monoclinic Rb2NaAl6F21 (rubidium sodium aluminum fluoride) (space group C2), aluminum self-interstitial by HSE06 hybrid DFT (remark: By its imaginary polar vibration the perfect crystal would distort at 0 K, and these numbers are for the undistorted form) -> charge-state transition level (0/-1) referenced to the VBM 9.56 eV, charge-state transition level (0/-1) under the CBM 0.00 eV
BaSb2B2O7 (space group R32), Co on Sb's site by HSE06 hybrid DFT -> charge-state transition level (0/-1) referenced to the VBM 1.81 eV, charge-state transition level (0/-1) under the CBM 1.77 eV
orthorhombic HfO2 (hafnium oxide) (space group Pca2_1), complex formed by a magnesium-for-hafnium substitution and interstitial hydrogen by r2SCAN meta-GGA -> charge-state transition level (-1/-3) referenced to the VBM 3.68 eV
tetragonal Ba1 Mo4 O16 P2 (space group I-42m), potassium-for-barium substitution by r2SCAN with HSE06 band edges (remark: further charges may be stable) -> charge-state transition level (0/-1) referenced to the VBM 1.48 eV, charge-state transition level (0/-1) under the CBM 1.74 eV
rhombohedral Ag3 F6 Na3 O6 W2 (space group R-3), niobium-for-tungsten substitution by HSE06 hybrid DFT (remark: further charges may be stable) -> charge-state transition level (0/-1) referenced to the VBM 0.90 eV, charge-state transition level (0/-1) under the CBM 3.12 eV
4H-SiC, interstitial hydrogen by r2SCAN meta-GGA -> charge-state transition level (+1/-1) referenced to the VBM 1.34 eV
HgZn3Te4 (space group Pmn21), V on Zn's site, site 2a at 0 0.83 0.5 by r2SCAN+rVV10 with HSE06 band edges (remark: further charges may be stable) -> charge-state transition level (+1/0) referenced to the VBM 0.74 eV, charge-state transition level (+1/0) under the CBM 0.90 eV
BiZn2VO6 (space group P-1), V vacancy by r2SCAN with HSE06 band edges -> charge-state transition level (+2/+1) referenced to the VBM 0.67 eV, charge-state transition level (+2/+1) under the CBM 3.38 eV, charge-state transition level (+1/0) referenced to the VBM 1.55 eV, charge-state transition level (+1/0) under the CBM 2.50 eV